First-principles data

Calculations on Zn3SnHg2S6 (space group P1) with DFT (r2SCAN) yield a unit cell volume of 281.3 Å³ and a number of atoms in the cell of 12.
Calculations on Mn(O2)(SO4)·4H2O (space group C2/c) with r²SCAN+U+rVV10 yield a unit cell volume (80 atoms) of 730.4 Å³.
Calculations on YCu4 (space group I4/mmm) with DFT (r2SCAN) yield a unit cell volume (10 atoms) of 152.5 Å³.
Calculations on AcZrNbO6 (space group P312) with PBE0 yield a unit cell volume of 134.6 Å³, a number of formula units Z of 1 and a volume per atom of 14.96 Å³.